DFT results

## NpU3Na4N8 in R-3m
r2SCAN results
effective density of valence states at 300 K: 3.9e+20 per cm³
distance to the next valence band of its spin: 0.20 eV
distance to the valence top of the other spin: 1.33 eV

## Zn2InZr in I-4m2
rev-vdW-DF2 results
volume: 19.0 Å³ per atom

## InTlNa2Cl6 in R3
r²SCAN+rVV10 results
nearest neighbours (In–Cl): 2.52 Å
nearest neighbours (Na–Cl): 2.72 Å
nearest neighbours (Tl–Cl): 3.03 Å

## Mn2HF3 in P2/m
r²SCAN+U results
largest atomic moment: 4.25 μB
magnetisation: 0.00 T
lead of parallel spins over the best other order: -29 meV per magnetic atom

## In3Al2PSb4 in R3m, (11-20) surface, 8.8 Å film
HSE12s results
calculated smallest direct gap: 1.598 eV

## BaTi2P4O14 in C2/c
r²SCAN+U results
bulk over shear modulus: 1.37
longitudinal sound speed: 5.84 km/s
transverse sound speed: 3.55 km/s
mean sound speed: 3.92 km/s
Debye temperature: 496 K
minimum lattice thermal conductivity: 1.3 W/(m K)

## SiCN glass (atomic ratio Si:C:N = 45:16:39, 2.666 g/cm3)
r2SCAN results
remark: a learned potential made the glass
static dielectric constant: 9.371

## Ba6Te3SeS2 in C2/m, Va_Ba center, lattice site 8j, frac. coords. 0.25 0.33 0.73, grown under conditions where the defect forms most readily
r²SCAN+rVV10 with HSE06 band edges results
formation energy with Fermi level at valence band top (charge +4): 1.59 eV
formation energy with Fermi level at valence band top (charge +3): 1.44 eV
formation energy with Fermi level at valence band top (charge +2): 1.17 eV
formation energy with Fermi level at valence band top (charge +1): 1.95 eV
formation energy with Fermi level at valence band top (charge 0): 2.40 eV
formation energy with Fermi level at valence band top (charge -1): 2.81 eV

## In2Au5Ag in Pbam
r2SCAN results
resistivity times mean free path along worst axis: 11.0 ×10⁻¹⁶ Ω m²

## AlScY2O6 in R-3
PBEsol results
lowest optical phonon at the zone centre (negative if imaginary): 119.6 cm⁻¹
mean electronic relative permittivity: 4.508
long-wavelength refractive index (mean over directions): 2.123
birefringence (extraordinary less ordinary index): -0.130

## AgRu(SO4)2 in C2/m
r2SCAN results
energy above hull: 0.0 meV/atom
cohesive energy: 4.31 eV/atom
density: 4.37 g/cm³

## ZnMgCa5 in P4/mmm
r2SCAN results
permittivity at 633 nm (ε1): -9.6
permittivity at 633 nm (ε2): 6.8

## Al3GaZn in P2_1/m
r2SCAN results
quadrupole coupling size (Ga): 8.49 MHz
highest NQR line (Ga): 4.25 MHz

## RhZr5 in C2/m
r2SCAN results
volume: 21.2 Å³ per atom

## UInNa2Cl8 in P2/m
HSE06 results
sizes of the largest moments within atomic spheres (U): 2.68 μB

## Pb4STe3 in R-3m, +3% biaxial strain in the (0001) plane
PBEsol results
energy relative to the unstrained cell: 10.84 meV/atom
mean in-plane stress, positive in tension: 1.807 GPa